Calculated properties

Formula  Space group  Method  Cell volume (Z = 2) [Å³]  Volume per atom [Å³]
Li5AlF8  Pmc21  r²SCAN  268.0  9.570